Ba$_3$LaYS$_6$ in #167
functional: r2SCAN+rVV10
valence-band hole effective mass within the ab plane: 2.7 mₑ
hole eff. mass (c direction): 3.6 mₑ

MgMn$_3$Se$_4$ in #31
functional: r2SCAN+rVV10
hole eff. mass (c direction): 0.41 mₑ
m$_h$* along a: 2.2 mₑ
b-axis hole mass m$_h$,b: 3.4 mₑ